Calculated properties

Calculations on cubic Ga$_3$Ni$_5$Sc$_8$ (Pm$\bar{3}$m) with PBEsol yield a K$_0$ of 107 GPa.
With r2SCAN + SOC, we obtain for Ca4Ni3C5 (C2/m) (remark: The undoped crystal's own electrons and holes change the coefficient by 10 μV/K or more up to 10²¹ per cm³ at 300 K, up to 10²¹ at 600 K and up to 10²¹ at 900 K, and the second set's often at heavier doping and lower temperature too. Those values, of which some even have their sign reversed, hang on the overlap, and on giving electrons and holes the same relaxation time. r2SCAN can close a real gap. HSE06 gives these bands no gap) a Seebeck coeff. (intrinsic, 3rd most conductive direction, 300 K) of -29 uV/K, a Seebeck coeff. (intrinsic, 3rd most conductive direction, 600 K) of -56 uV/K and a Seebeck coeff. (intrinsic, 3rd most conductive direction, 900 K) of -78 uV/K.
With PBEsol, we obtain for monoclinic La$_3$PSe$_2$(010) (C2/m) (film 6.4 angstroms in thickness) a surface energy σ of 1.27 J m-2.
With PET-OMat-S (machine-learned potential), we obtain for orthorhombic MoRu$_2$Si$_2$Ta (Pmm2) (1/1 SL) a Voigt–Reuss–Hill shear modulus of 86.95 GPa, a polycrystalline Young's modulus (Hill) of 231.9 GPa, an isotropic Poisson ratio (VRH) of 0.334, a polycrystalline longitudinal sound velocity of 5.840 km/s, a shear sound speed (polycrystalline) of 2.919 km/s and an elastic Debye temperature θ$_D$ of 399.7 K.
Calculations on Cs3SO4F (P-43m) with vdW-DF2 (remark: without LO-TO splitting) yield a highest phonon wavenumber at q = 0 (without LO–TO splitting) of 931 cm-1.
Calculations on monoclinic Ni$_2$S$_5$Sr$_2$Zr (C2/m) with r2SCAN yield a magnetic moment of 0.00 μ_B/atom.
With PBEsol, we obtain for monoclinic CuSe$_4$V$_2$ (C2/m) an E$_{form}$ of -0.61 eV per atom.
With r2SCAN, we obtain for ErNi3Al9 (R32) an E$_{form}$ of -0.56 eV per atom.
Calculations on rhombohedral AuK$_2$P$_2$Rb$_3$ (R$\bar{3}$m) with r2SCAN+rVV10 yield a closest Au–P contact distance of 2.41 angstrom, a closest K–P contact distance of 3.32 angstrom, a closest Rb–Au contact distance of 3.41 angstrom and a closest Rb–K contact distance of 3.55 angstrom.
With r2SCAN, we obtain for triclinic Ag$_5$Au$_2$Pd$_2$ (P$\bar{1}$) an optical dielectric constant (real part, 633 nm) of -8.3 and an ε″(633 nm) of 11.
With r2SCAN, we obtain for rhombohedral Cl$_3$H$_4$NSn (R3) (remark: doubtful: it includes the strain energy of another functional's geometry) an E$_{form}$ of -0.81 eV per atom.
With r2SCAN, we obtain for triclinic GdKO$_8$S$_2$ (P$\bar{1}$) a Weiss constant θ of -0.33 K.
With r2SCAN, we obtain for orthorhombic CuS$_2$Sr(001) (Cmcm) (film 4.5 angstroms in thickness) a theoretical band gap of 0.54 eV.
Calculations on orthorhombic Ca$_6$N$_5$Ru (Cmcm) with r2SCAN and HSE06 yield a frequency of the highest polar LO mode of 789 cm-1.
With r2SCAN+rVV10, we obtain for Rb4AsH (C2/c) a closest Rb–H contact distance of 3.04 angstrom and a closest Rb–As contact distance of 3.41 angstrom.
Calculations on the N 1s photoelectron line of tetragonal NV$_8$ (P4$_2$/mnm) (reference: TiN, in space group 225) with r2SCAN yield a core-level binding energy referenced to the Fermi level of 397.21 eV, a chemical shift of the core level of 0.04 eV, an initial-state term of the binding energy shift ΔE$_B$ of -0.07 eV and a final-state contribution to the core-level shift of 0.12 eV.